Compound  Space group  Theory  Result
Ni₂RhInB  P4/mmm, no. 123  r2SCAN meta-GGA  energy above hull (E$_{hull}$) 91 meV atom⁻¹; cohesion energy 4.96 eV/atom; electronic DOS g(E$_{F}$) 0.62 per eV per atom; bare linear specific-heat coefficient γ$_{b}$ 7.25 mJ/(mol K²); mass per unit volume 9.24 g/cc
Ni$_{3}$Pt$_{4}$Sn  I4/mmm  r2SCAN meta-GGA  energy above hull (E$_{hull}$) 27 meV atom⁻¹; cohesion energy 5.22 eV/atom; electronic DOS g(E$_{F}$) 0.79 per eV per atom; bare linear specific-heat coefficient γ$_{b}$ 14.88 mJ/(mol K²); mass per unit volume 15.76 g/cc; formation energy with SOC -0.204 eV/atom
Ca$_{2}$Ga$_{4}$SiZn$_{3}$  P$\bar{4}$m2  r2SCAN meta-GGA  energy above hull (E$_{hull}$) 53 meV atom⁻¹; cohesion energy 2.82 eV/atom; electronic DOS g(E$_{F}$) 0.20 per eV per atom; bare linear specific-heat coefficient γ$_{b}$ 4.8 mJ/(mol K²); mass per unit volume 5.20 g/cc
AuBaSi$_{3}$Sr  Fmmm  r2SCAN meta-GGA  energy above hull (E$_{hull}$) 6 meV atom⁻¹; cohesion energy 4.21 eV/atom; electronic DOS g(E$_{F}$) 0.13 per eV per atom; bare linear specific-heat coefficient γ$_{b}$ 1.92 mJ/(mol K²); mass per unit volume 5.61 g/cc; formation energy with SOC -0.681 eV/atom
Fe$_{8}$Nb$_{3}$Ti  R3m  r2SCAN meta-GGA  energy above hull (E$_{hull}$) 10 meV atom⁻¹; cohesion energy 5.17 eV/atom; electronic DOS g(E$_{F}$) 0.88 per eV per atom; bare linear specific-heat coefficient γ$_{b}$ 24.8 mJ/(mol K²); mass per unit volume 7.90 g/cc
HfScZn$_{4}$  Pmmm  r2SCAN meta-GGA  energy above hull (E$_{hull}$) 9 meV atom⁻¹; cohesion energy 3.05 eV/atom; electronic DOS g(E$_{F}$) 0.63 per eV per atom; bare linear specific-heat coefficient γ$_{b}$ 8.88 mJ/(mol K²); mass per unit volume 8.02 g/cc; formation energy with SOC -0.339 eV/atom
AlAu$_{2}$GaLa  I$\bar{4}$m2  r2SCAN meta-GGA  energy above hull (E$_{hull}$) 32 meV atom⁻¹; cohesion energy 4.21 eV/atom; electronic DOS g(E$_{F}$) 0.44 per eV per atom; bare linear specific-heat coefficient γ$_{b}$ 5.20 mJ/(mol K²); mass per unit volume 9.94 g/cc; formation energy with SOC -0.808 eV/atom
Ga$_{3}$In$_{2}$NiY$_{3}$  P$\bar{6}$2m  r2SCAN meta-GGA  energy above hull (E$_{hull}$) 113 meV atom⁻¹; cohesion energy 3.97 eV/atom; electronic DOS g(E$_{F}$) 0.38 per eV per atom; bare linear specific-heat coefficient γ$_{b}$ 7.92 mJ/(mol K²); mass per unit volume 6.66 g/cc
NNiTe  P2$_{1}$/c  r²SCAN+rVV10  energy above hull (E$_{hull}$) 102 meV atom⁻¹; cohesion energy 4.12 eV/atom; electronic DOS g(E$_{F}$) 0.46 per eV per atom; bare linear specific-heat coefficient γ$_{b}$ 3.21 mJ/(mol K²); mass per unit volume 5.07 g/cc; formation energy with SOC -0.048 eV/atom
Ba$_{2}$Cu$_{4}$Sb$_{3}$Sn  P$\bar{4}$m2  r2SCAN meta-GGA  energy above hull (E$_{hull}$) 5 meV atom⁻¹; cohesion energy 3.58 eV/atom; electronic DOS g(E$_{F}$) 0.31 per eV per atom; bare linear specific-heat coefficient γ$_{b}$ 7.2 mJ/(mol K²); mass per unit volume 7.14 g/cc; formation energy with SOC -0.523 eV/atom
InNi$_{2}$O$_{4}$  Fd$\bar{3}$m  r²SCAN+U  energy above hull (E$_{hull}$) 63 meV atom⁻¹; electronic DOS g(E$_{F}$) 0.41 per eV per atom; bare linear specific-heat coefficient γ$_{b}$ 6.79 mJ/(mol K²); mass per unit volume 6.35 g/cc
TaPd9Ga2  P4/mmm  r2SCAN meta-GGA  energy above hull (E$_{hull}$) 10 meV atom⁻¹; cohesion energy 4.73 eV/atom; electronic DOS g(E$_{F}$) 0.37 per eV per atom; bare linear specific-heat coefficient γ$_{b}$ 10.4 mJ/(mol K²); mass per unit volume 11.9 g/cc; formation energy with SOC -0.512 eV/atom
Ba3Ga4Ge2  C2/m  r2SCAN meta-GGA  energy above hull (E$_{hull}$) 0.0 meV atom⁻¹; cohesion energy 3.45 eV/atom; electronic DOS g(E$_{F}$) 0.39 per eV per atom; bare linear specific-heat coefficient γ$_{b}$ 8.28 mJ/(mol K²); mass per unit volume 5.48 g/cc
MgMnSn  P4/nmm  r2SCAN meta-GGA  energy above hull (E$_{hull}$) 0.0 meV atom⁻¹; cohesion energy 2.90 eV/atom; electronic DOS g(E$_{F}$) 0.35 per eV per atom; bare linear specific-heat coefficient γ$_{b}$ 2.49 mJ/(mol K²); mass per unit volume 5.23 g/cc; formation energy with SOC -0.167 eV/atom
CaInSnSr  F$\bar{4}$3m  r2SCAN meta-GGA  energy above hull (E$_{hull}$) 126 meV atom⁻¹; cohesion energy 2.98 eV/atom; electronic DOS g(E$_{F}$) 0.59 per eV per atom; bare linear specific-heat coefficient γ$_{b}$ 5.56 mJ/(mol K²); mass per unit volume 4.87 g/cc; formation energy with SOC -0.602 eV/atom
HfN$_{4}$Sc$_{2}$Ti  P2/m  r2SCAN meta-GGA  energy above hull (E$_{hull}$) 27 meV atom⁻¹; cohesion energy 6.86 eV/atom; electronic DOS g(E$_{F}$) 0.28 per eV per atom; bare linear specific-heat coefficient γ$_{b}$ 5.28 mJ/(mol K²); mass per unit volume 7.08 g/cc; formation energy with SOC -2.080 eV/atom